1. Cd2P6O17 (space group #14), Cd self-interstitial: r2SCAN with HSE06 band edges (remark: further charges may be stable; By its imaginary polar vibration the perfect crystal would distort at 0 K, and these numbers are for the undistorted form) zero phonon line (hole capture at charge 0) 4.04 eV, relaxation energy (hole capture at charge 0) 1.25 eV, mean phonon energy (hole capture at charge 0) 57 meV, classical barrier to nonradiative capture (hole capture at charge 0) 1.56 eV, emission peak if radiative (hole capture at charge 0) 2.79 eV, emission width at 300 K (hole capture at charge 0) 0.70 eV
2. monoclinic gallium sesquiselenide, Se self-interstitial: r2SCAN with HSE06 band edges (remark: further charges may be stable) zero phonon line (electron capture at charge +1) 1.57 eV, relaxation energy (electron capture at charge +1) 0.59 eV, mean phonon energy (electron capture at charge +1) 16 meV, lower bound on the Huang Rhys factor (electron capture at charge +1) 36.6, classical barrier to nonradiative capture (electron capture at charge +1) 0.41 eV, emission peak if radiative (electron capture at charge +1) 0.98 eV
3. triclinic dimagnesium diborate, F substituting for O, site 2i at 0.27 0.72 0.51: r2SCAN with HSE06 band edges zero phonon line (hole capture at charge -1) 4.37 eV, relaxation energy (hole capture at charge -1) 2.34 eV, mean phonon energy (hole capture at charge -1) 93 meV, lower bound on the Huang Rhys factor (hole capture at charge -1) 25.1, classical barrier to nonradiative capture (hole capture at charge -1) 0.44 eV, emission peak if radiative (hole capture at charge -1) 2.03 eV
4. CdPtGeO5 (space group #15), F substituting for O, site 4e at 0 0.09 0.25: r2SCAN with HSE06 band edges zero phonon line (hole capture at charge 0) 1.75 eV, relaxation energy (hole capture at charge 0) 0.60 eV, mean phonon energy (hole capture at charge 0) 59 meV, lower bound on the Huang Rhys factor (hole capture at charge 0) 10.3, classical barrier to nonradiative capture (hole capture at charge 0) 0.55 eV, emission peak if radiative (hole capture at charge 0) 1.15 eV
5. ZnBeTe2 (space group #31), Al substituting for Zn: r2SCAN+rVV10 with HSE06 band edges zero phonon line (hole capture at charge -1) 2.06 eV, relaxation energy (hole capture at charge -1) 0.59 eV, mean phonon energy (hole capture at charge -1) 20 meV, lower bound on the Huang Rhys factor (hole capture at charge -1) 29.5, classical barrier to nonradiative capture (hole capture at charge -1) 0.93 eV, emission peak if radiative (hole capture at charge -1) 1.48 eV
6. Te2SeO7 (space group #31), O self-interstitial: r2SCAN+rVV10 with HSE06 band edges (remark: further charges may be stable) zero phonon line (electron capture at charge 0) 2.74 eV, classical barrier to nonradiative capture (electron capture at charge 0) 0.00 eV
7. Ta2Ni3S8 (space group #55), S self-interstitial: r2SCAN with HSE06 band edges zero phonon line (hole capture at charge +1) 0.58 eV, relaxation energy (hole capture at charge +1) 0.21 eV, mean phonon energy (hole capture at charge +1) 21 meV, lower bound on the Huang Rhys factor (hole capture at charge +1) 10.1, classical barrier to nonradiative capture (hole capture at charge +1) 0.16 eV, emission peak if radiative (hole capture at charge +1) 0.37 eV
8. Rb2Na3ReO6 (space group C2/m), F on O's site, site 4i at 0.3 0 0.67: r2SCAN with HSE06 band edges (remark: further charges may be stable) zero phonon line (hole capture at charge 0) 2.18 eV, relaxation energy (hole capture at charge 0) 0.93 eV, mean phonon energy (hole capture at charge 0) 79 meV, lower bound on the Huang Rhys factor (hole capture at charge 0) 11.8, emission peak if radiative (hole capture at charge 0) 1.25 eV
9. Sr2SnS4 (space group #40), Sb substituting for Sn: r2SCAN+rVV10 with HSE06 band edges (remark: further charges may be stable) zero phonon line (hole capture at charge -1) 2.12 eV, relaxation energy (hole capture at charge -1) 1.05 eV, mean phonon energy (hole capture at charge -1) 16 meV, lower bound on the Huang Rhys factor (hole capture at charge -1) 65.5, classical barrier to nonradiative capture (hole capture at charge -1) 0.27 eV, emission peak if radiative (hole capture at charge -1) 1.06 eV
10. baddeleyite-type TiO2 (space group P21/c), interstitial H: r2SCAN with HSE06 band edges (remark: further charges may be stable) zero phonon line (hole capture at charge 0) 3.44 eV, relaxation energy (hole capture at charge 0) 0.42 eV, mean phonon energy (hole capture at charge 0) 81 meV, lower bound on the Huang Rhys factor (hole capture at charge 0) 5.2, classical barrier to nonradiative capture (hole capture at charge 0) 5.36 eV, emission peak if radiative (hole capture at charge 0) 3.02 eV
11. AgZn2AlS4 (space group #121), Ni substituting for Zn: r2SCAN with HSE06 band edges zero phonon line (hole capture at charge -1) 2.20 eV, relaxation energy (hole capture at charge -1) 0.24 eV, mean phonon energy (hole capture at charge -1) 34 meV, lower bound on the Huang Rhys factor (hole capture at charge -1) 7.2, classical barrier to nonradiative capture (hole capture at charge -1) 3.93 eV, emission peak if radiative (hole capture at charge -1) 1.95 eV
12. Ca2HfO4 (space group #55), Nb substituting for Hf: r2SCAN with HSE06 band edges zero phonon line (hole capture at charge 0) 3.77 eV, relaxation energy (hole capture at charge 0) 1.23 eV, mean phonon energy (hole capture at charge 0) 66 meV, lower bound on the Huang Rhys factor (hole capture at charge 0) 18.6, emission peak if radiative (hole capture at charge 0) 2.53 eV
13. ordered Hf0.875Zr0.125O2 (space group #1), N substituting for O, site 1a at 0.68 0.43 0.3: r2SCAN with HSE06 band edges (remark: further charges may be stable) zero phonon line (electron capture at charge 0) 4.33 eV, relaxation energy (electron capture at charge 0) 1.22 eV, mean phonon energy (electron capture at charge 0) 55 meV, lower bound on the Huang Rhys factor (electron capture at charge 0) 22.1, emission peak if radiative (electron capture at charge 0) 3.11 eV
14. Ta2RuPtSn2 (space group #122), Ta vacancy: r2SCAN with HSE06 band edges zero phonon line (hole capture at charge -2) 0.74 eV, relaxation energy (hole capture at charge -2) 0.11 eV, mean phonon energy (hole capture at charge -2) 20 meV, lower bound on the Huang Rhys factor (hole capture at charge -2) 5.4, classical barrier to nonradiative capture (hole capture at charge -2) 0.95 eV, emission peak if radiative (hole capture at charge -2) 0.64 eV
15. LiSn2BrCl4 (space group #12), Br vacancy: r2SCAN+rVV10 with HSE06 band edges (remark: By its imaginary polar vibration the perfect crystal would distort at 0 K, and these numbers are for the undistorted form) zero phonon line (hole capture at charge -1) 2.07 eV, relaxation energy (hole capture at charge -1) 0.74 eV, mean phonon energy (hole capture at charge -1) 17 meV, lower bound on the Huang Rhys factor (hole capture at charge -1) 43.0, classical barrier to nonradiative capture (hole capture at charge -1) 0.60 eV, emission peak if radiative (hole capture at charge -1) 1.33 eV
16. rubidium cadmium trichloride (space group #62), Ba substituting for Rb: r2SCAN+rVV10 with HSE06 band edges (remark: further charges may be stable) zero phonon line (hole capture at charge 0) 4.14 eV, relaxation energy (hole capture at charge 0) 1.40 eV, mean phonon energy (hole capture at charge 0) 21 meV, lower bound on the Huang Rhys factor (hole capture at charge 0) 67.5, classical barrier to nonradiative capture (hole capture at charge 0) 1.34 eV, emission peak if radiative (hole capture at charge 0) 2.74 eV
17. AlN (space group P42/mnm), Cr on Al's site: r2SCAN with HSE06 band edges zero phonon line (hole capture at charge 0) 2.88 eV, relaxation energy (hole capture at charge 0) 0.81 eV, mean phonon energy (hole capture at charge 0) 81 meV, lower bound on the Huang Rhys factor (hole capture at charge 0) 10.0, classical barrier to nonradiative capture (hole capture at charge 0) 1.32 eV, emission peak if radiative (hole capture at charge 0) 2.07 eV
18. Y2MoO3(SeO3)3 (space group #2), Y self-interstitial: r2SCAN with HSE06 band edges zero phonon line (hole capture at charge +2) 2.13 eV, relaxation energy (hole capture at charge +2) 1.99 eV
19. erbium(III) phosphate (space group #141), O self-interstitial: r2SCAN with HSE06 band edges zero phonon line (electron capture at charge 0) 4.35 eV, relaxation energy (electron capture at charge 0) 3.81 eV, mean phonon energy (electron capture at charge 0) 103 meV, lower bound on the Huang Rhys factor (electron capture at charge 0) 36.9, classical barrier to nonradiative capture (electron capture at charge 0) 0.02 eV
20. 2H-MoS2 (space group P63/mmc), Ru on Mo's site: HSE zero phonon line (electron capture at charge +1) 1.09 eV, relaxation energy (electron capture at charge +1) 0.19 eV, mean phonon energy (electron capture at charge +1) 23 meV, lower bound on the Huang Rhys factor (electron capture at charge +1) 8.0, classical barrier to nonradiative capture (electron capture at charge +1) 1.08 eV, emission peak if radiative (electron capture at charge +1) 0.90 eV
21. BaSi2O5 (space group Pnma), N on O's site, site 4c at 0.34 0.25 0.04: r2SCAN with HSE06 band edges (remark: further charges may be stable) zero phonon line (electron capture at charge 0) 4.02 eV, relaxation energy (electron capture at charge 0) 1.29 eV, mean phonon energy (electron capture at charge 0) 85 meV, lower bound on the Huang Rhys factor (electron capture at charge 0) 15.2, classical barrier to nonradiative capture (electron capture at charge 0) 1.44 eV, emission peak if radiative (electron capture at charge 0) 2.73 eV
22. MgZnO2 (space group Pmc21), O vacancy, site 2a at 0 0.16 0.62: r2SCAN with HSE06 band edges (remark: further charges may be stable) zero phonon line (hole capture at charge 0) 2.22 eV, relaxation energy (hole capture at charge 0) 1.07 eV, mean phonon energy (hole capture at charge 0) 37 meV, lower bound on the Huang Rhys factor (hole capture at charge 0) 28.6, classical barrier to nonradiative capture (hole capture at charge 0) 0.31 eV, emission peak if radiative (hole capture at charge 0) 1.15 eV
23. Ba6SrZr(BO3)6 (space group R-3), La on Sr's site: r2SCAN with HSE06 band edges (remark: further charges may be stable) zero phonon line (hole capture at charge 0) 4.46 eV, relaxation energy (hole capture at charge 0) 1.17 eV, mean phonon energy (hole capture at charge 0) 80 meV, lower bound on the Huang Rhys factor (hole capture at charge 0) 14.6, classical barrier to nonradiative capture (hole capture at charge 0) 2.31 eV, emission peak if radiative (hole capture at charge 0) 3.29 eV
24. delafossite CuScO2 (space group R-3m), O vacancy: r2SCAN with HSE06 band edges (remark: further charges may be stable) zero phonon line (electron capture at charge +1) 2.41 eV, relaxation energy (electron capture at charge +1) 0.55 eV, mean phonon energy (electron capture at charge +1) 39 meV, lower bound on the Huang Rhys factor (electron capture at charge +1) 14.3, classical barrier to nonradiative capture (electron capture at charge +1) 1.56 eV, emission peak if radiative (electron capture at charge +1) 1.86 eV
25. Rb2AgAs3Se6 (space group #14), Sr substituting for Ag: r2SCAN+rVV10 with HSE06 band edges (remark: further charges may be stable) zero phonon line (hole capture at charge -1) 1.32 eV, relaxation energy (hole capture at charge -1) 0.67 eV, mean phonon energy (hole capture at charge -1) 9 meV, lower bound on the Huang Rhys factor (hole capture at charge -1) 74.1, classical barrier to nonradiative capture (hole capture at charge -1) 0.16 eV, emission peak if radiative (hole capture at charge -1) 0.65 eV
26. Al2SiO5 (space group Pnnm), Al on Si's site: r2SCAN with HSE06 band edges zero phonon line (electron capture at charge 0) 4.80 eV, relaxation energy (electron capture at charge 0) 1.53 eV, mean phonon energy (electron capture at charge 0) 81 meV, lower bound on the Huang Rhys factor (electron capture at charge 0) 18.9, classical barrier to nonradiative capture (electron capture at charge 0) 1.74 eV, emission peak if radiative (electron capture at charge 0) 3.27 eV
27. wolframite-type ScTaO4 (space group P2/c), interstitial Sc: r2SCAN with HSE06 band edges zero phonon line (hole capture at charge +2) 4.18 eV, relaxation energy (hole capture at charge +2) 0.61 eV, mean phonon energy (hole capture at charge +2) 73 meV, lower bound on the Huang Rhys factor (hole capture at charge +2) 8.3, classical barrier to nonradiative capture (hole capture at charge +2) 5.21 eV, emission peak if radiative (hole capture at charge +2) 3.57 eV
28. Rb2K2OI2 (space group I4/mmm), Te on I's site: r2SCAN+rVV10 with HSE06 band edges (remark: further charges may be stable) zero phonon line (electron capture at charge 0) 1.48 eV, relaxation energy (electron capture at charge 0) 0.50 eV, mean phonon energy (electron capture at charge 0) 17 meV, lower bound on the Huang Rhys factor (electron capture at charge 0) 29.0, classical barrier to nonradiative capture (electron capture at charge 0) 0.47 eV, emission peak if radiative (electron capture at charge 0) 0.98 eV
29. CaMgB14 (space group #74), B vacancy, site 8h at 0 0.14 0.38: r2SCAN with HSE06 band edges zero phonon line (hole capture at charge 0) 1.04 eV, relaxation energy (hole capture at charge 0) 0.17 eV, mean phonon energy (hole capture at charge 0) 90 meV, lower bound on the Huang Rhys factor (hole capture at charge 0) 1.9, classical barrier to nonradiative capture (hole capture at charge 0) 1.13 eV, emission peak if radiative (hole capture at charge 0) 0.88 eV
30. BiSb3O9 (space group P21/m), W on Sb's site, site 2a at 0 0 0: r2SCAN with HSE06 band edges (remark: further charges may be stable) zero phonon line (hole capture at charge 0) 3.07 eV, relaxation energy (hole capture at charge 0) 0.74 eV, mean phonon energy (hole capture at charge 0) 83 meV, lower bound on the Huang Rhys factor (hole capture at charge 0) 8.9, classical barrier to nonradiative capture (hole capture at charge 0) 1.85 eV, emission peak if radiative (hole capture at charge 0) 2.34 eV
31. strontium thioaluminate (space group #70), Mg substituting for Al, site 32h at 0.08 0.3 0.25: r2SCAN with HSE06 band edges (remark: further charges may be stable) zero phonon line (electron capture at charge 0) 3.73 eV, relaxation energy (electron capture at charge 0) 0.84 eV, mean phonon energy (electron capture at charge 0) 34 meV, lower bound on the Huang Rhys factor (electron capture at charge 0) 24.9, classical barrier to nonradiative capture (electron capture at charge 0) 2.51 eV, emission peak if radiative (electron capture at charge 0) 2.90 eV
32. Sc2SeS2 (space group #71), Mg substituting for Sc: r2SCAN with HSE06 band edges (remark: further charges may be stable) zero phonon line (electron capture at charge 0) 1.93 eV, relaxation energy (electron capture at charge 0) 0.45 eV, mean phonon energy (electron capture at charge 0) 31 meV, lower bound on the Huang Rhys factor (electron capture at charge 0) 14.7, classical barrier to nonradiative capture (electron capture at charge 0) 1.21 eV, emission peak if radiative (electron capture at charge 0) 1.48 eV